Computed values

We ran r2SCAN meta-GGA on Mg2Rh2PdSn4 (P3m1) and found that its ρ_calc is 7.45 g/cm^3, its energy above the convex hull of competing phases is 0 meV atom⁻¹, its E_coh per atom is 3.98 eV per atom and its DOS(EF) is 0.45 per eV per atom.
We ran r2SCAN meta-GGA on LaSb2 (lanthanum diantimonide) (C2/m) and found that its ρ_calc is 6.95 g/cm^3, its energy above the convex hull of competing phases is 11 meV atom⁻¹, its E_coh per atom is 4.03 eV per atom and its DOS(EF) is 0.40 per eV per atom.